DFT results

YPt3Ge (space group P4mm, no. 99) by r2SCAN → energy of formation -0.98 eV/atom
LiRhO2 (space group Fd-3m) by LDA (remark: doubtful: it includes the strain energy of another functional's geometry) → energy of formation -1.43 eV/atom
Hf4Ir3Zn (space group I4/mmm, no. 139) by r2SCAN → energy of formation -0.81 eV/atom
copper antimony ditelluride (space group R-3m, no. 166) by r2SCAN+rVV10 → energy of formation -0.07 eV/atom